Compound	Space group	System	Method	Remark	Result
fcc Pt(111)/tetragonal AgYTe₂(100) junction, coincidence cell 3	-	-	r2SCAN+rVV10	this method failed a lab check: work of separation	separation work 2.14 J/m²
dihafnium selenide (Hf₂Se)	P6₃/mmc, #194	-	DFT (r2SCAN)	-	ρ 11.56 g/cm3; energy relative to the most stable decomposition products -43 meV atom⁻¹; cohesive energy of the solid 6.02 eV/atom; total DOS at the Fermi energy 0.35 per eV per atom
6H-barium ruthenium trioxide	-	-	DFT (r2SCAN)	-	ratio of absorption cross-section to particle volume for a small sphere suspended in water at wavelengths of 400 to 700 nm 6.9 μm²/μm³; ratio of absorption cross-section to particle volume for a small sphere suspended in water at wavelengths of 700 to 1350 nm 19 μm²/μm³
Ti₅Al₂Sn	I4/mmm, #139	-	DFT (r2SCAN)	-	d ln M/d ln V 9.70; incompressibility K 115 GPa
CaMnGe₂O₆	C2/c, #15	-	r2SCAN+U	-	mh* along a 2.4 m₀; effective hole mass parallel to b 2.6 m₀
BaSr3O4	Cmmm	interstitial O	hybrid DFT (HSE06)	further charges may be stable	(0/−2) defect level above the top of the valence band 2.67 eV; (0/−2) defect level below the bottom of the conduction band 1.50 eV
Ta₃CoAl₂C	Fd3̄m, #227	-	DFT (r2SCAN)	-	spectral width of the hyperbolic region 0.00 eV; C*ab 5; L* colour parameter 77.9; a* (+ red, − green) 1; b* 5; minimum plasma energy over polarizations 2.31 eV
BaMgS₂O₈	R3̄, #148	-	DFT (r2SCAN)	-	elastic stiffness coefficient c33 70.99 GPa; elastic stiffness coefficient c44 44.75 GPa; Voigt-Reuss-Hill Poisson ratio ν_VRH 0.234; polycrystalline longitudinal sound velocity 5.343 km/s; aggregate shear-wave velocity VS 3.149 km/s; Debye temperature derived from elastic moduli 446.3 K
Cd5SSe2Te2	R3m	-	Stillinger-Weber (force field)	-	G_VRH 26.00 GPa; VRH-averaged elastic modulus E 66.22 GPa; elastic stiffness coefficient c11 83.41 GPa; elastic stiffness coefficient c12 31.02 GPa; elastic stiffness coefficient c13 29.46 GPa; elastic stiffness coefficient c33 92.29 GPa
VWO₄	P1̄, #2	-	r2SCAN+U	-	B/G ratio 2.36; longitudinal elastic wave velocity (vl) 6.73 km/s; vt 3.51 km/s; average acoustic velocity 3.92 km/s; T_Debye 527 K; amorphous limit of the lattice thermal conductivity 1.6 W/m·K
Rb3AgI2	I4/mmm	-	r2SCAN+rVV10 shifted to the HSE06 gap	-	n(E ⊥ c) at 589 nm 2.44; index of refraction along c at a wavelength of 589 nm 2.05
MgErCu2	Fm-3m	-	DFT-PBEsol	not the ground state; doubtful	electronic DOS in a window of about ±0.2 eV centered on the Fermi energy 2.681 states/eV per atom; Fermi-surface average of vF 1.416 10⁵ m/s